cubic YSb(100)/cubic BAs(100), lattice match 2 was studied in r2SCAN+rVV10 with HSE06 band edges (remark: this method failed a lab check: a barrier's change between two metals on one substrate), where its electron Schottky barrier equals 1.55 eV and its hole Schottky barrier equals 0.205 eV. Within r2SCAN+rVV10 with HSE06 band edges, R-3m Sb(0001) on F-43m AlSb(110) (remark: this method failed a lab check: a barrier's change between two metals on one substrate) is found to have an electron Schottky barrier of 1.08 eV and a hole Schottky barrier of 0.48 eV. an α-FeSi<sub>2</sub> contact to Si(110), with segregated Mg was studied in r2SCAN with HSE06 band edges (remark: this method failed its lab check), where its electron Schottky barrier equals 0.29 eV and its hole Schottky barrier equals 0.83 eV. Within r2SCAN with HSE06 band edges, an Y<sub>5</sub>Si<sub>3</sub> contact to InAs(001) (remark: this method failed its lab check) is found to have an electron Schottky barrier of -0.76 eV and a hole Schottky barrier of 1.01 eV. Within r2SCAN+rVV10 with HSE06 band edges, monolayer MoSSe (S side down) on As(01-12) (remark: this method failed a lab check: a barrier's change between two contacts, against spectra) is found to have an electron Schottky barrier of 0.288 eV and a hole Schottky barrier of 1.66 eV. Within r2SCAN with HSE06 band edges, NiSi2 on Si(111), with segregated Mg (remark: this method failed its lab check) is found to have an electron Schottky barrier of 0.66 eV and a hole Schottky barrier of 0.46 eV. P6/mmm TaB2(0001) on R-3m Sr2NI(0001) was studied in r2SCAN+rVV10 with HSE06 band edges (remark: this method failed a lab check: a barrier's change between two metals on one substrate), where its electron Schottky barrier equals 0.807 eV and its hole Schottky barrier equals 1.99 eV. a Sn(100) coating on MgO(001) (rock salt type) was studied in r2SCAN+rVV10 with HSE06 band edges, where its electron Schottky barrier equals 3.49 eV. Within r2SCAN with HSE06 band edges, a Hf<sub>2</sub>Cu contact to GaN(000-1) (remark: this method failed its lab check) is found to have an electron Schottky barrier of -0.10 eV and a hole Schottky barrier of 3.26 eV. orthorhombic Fe<sub>3</sub>Al<sub>2</sub>Si<sub>4</sub>(021)/cubic NaF(100) was studied in r2SCAN+rVV10 with HSE06 band edges (remark: this method failed a lab check: a barrier's change between two metals on one substrate), where its electron Schottky barrier equals 2.67 eV and its hole Schottky barrier equals 6.17 eV. cubic LaSn<sub>3</sub>(110)/cubic IrP<sub>3</sub>(110) was studied in r2SCAN+rVV10 with HSE06 band edges (remark: this method failed a lab check: a barrier's change between two metals on one substrate), where its electron Schottky barrier equals 0.95 eV and its hole Schottky barrier equals -0.25 eV. Within r2SCAN with HSE06 band edges, Ru2Si on CdSe(0001) (remark: this method failed a lab check: a barrier's change between two contacts on one III–V crystal; this method failed a lab check: a barrier's change between two nitrides or other such compounds on Si or Ge) is found to have an electron Schottky barrier of -0.37 eV and a hole Schottky barrier of 1.79 eV. Within r2SCAN with hybrid band edges, amorphous Si<sub>0.7</sub>B<sub>0.3</sub>O<sub>1.85</sub> on top of GaN (remark: a learned potential made the glass; this method failed a lab check: barrier for electrons) is found to have a conduction-edge offset (barrier for electrons) of 4.288 eV. Within r2SCAN+rVV10 with HSE06 band edges, monolayer HfSe2 on WSi2(110) (remark: this method failed a lab check: a barrier's change between two contacts, against spectra) is found to have an electron Schottky barrier of 0.235 eV and a hole Schottky barrier of 0.901 eV. Within r2SCAN with HSE06 band edges, an Os contact to 3C-SiC(001) (remark: this method failed its lab check) is found to have an electron Schottky barrier of 0.61 eV and a hole Schottky barrier of 1.61 eV. I4/mcm W5Si3(100) on F-43m SiC(100) was studied in r2SCAN+rVV10 with HSE06 band edges (remark: this method failed a lab check: a barrier's change between two metals on one substrate), where its electron Schottky barrier equals 0.37 eV and its hole Schottky barrier equals 1.85 eV. Within r2SCAN+rVV10 with HSE06 band edges, a Ni(001) coating on YAlO<sub>3</sub>(001) (orthorhombic perovskite type) is found to have an electron Schottky barrier of 3.37 eV. a Pt<sub>5</sub>Ga<sub>3</sub> contact to 3C-SiC(110) was studied in r2SCAN with HSE06 band edges (remark: this method failed its lab check), where its electron Schottky barrier equals 0.60 eV and its hole Schottky barrier equals 1.62 eV. Within r2SCAN with HSE06 band edges, a Rh<sub>2</sub>Sn contact to AlGaN<sub>2</sub>(0001) (remark: this method failed its lab check) is found to have an electron Schottky barrier of 1.80 eV and a hole Schottky barrier of 2.38 eV. Within r2SCAN with HSE06 band edges, Ta5Si3 on Si(001), with segregated Sn (remark: this method failed its lab check) is found to have an electron Schottky barrier of 0.50 eV and a hole Schottky barrier of 0.62 eV. a Mo<sub>5</sub>Si<sub>3</sub> contact to Si(111), with segregated In was studied in r2SCAN with HSE06 band edges (remark: this method failed its lab check), where its electron Schottky barrier equals 0.58 eV and its hole Schottky barrier equals 0.54 eV. amorphous Si<sub>0.9</sub>Zn<sub>0.1</sub>O<sub>1.9</sub> on top of GaN was studied in r2SCAN with hybrid band edges (remark: a learned potential made the glass; this method failed a lab check: barrier for electrons), where its conduction-edge offset (barrier for electrons) equals 3.19 eV. Within DFT (r2SCAN), C in place of Si at the interface of ZrSi2(010) on Si(001) (1.69×10¹⁴ per cm²) (remark: another sort of site lies lower; a lone dopant may differ; an idealized interface; this method failed its lab check) is found to have a Φ<sub>Bn</sub> of 0.36 eV and a Φ<sub>Bp</sub> of 0.42 eV. delafossite PtCoO<sub>2</sub>(0001)/ferroelectric orthorhombic ZrO<sub>2</sub>(210) was studied in r2SCAN+rVV10 with HSE06 band edges (remark: this method failed a lab check: a barrier's change between two metals on one substrate), where its electron Schottky barrier equals 1.66 eV and its hole Schottky barrier equals 3.84 eV.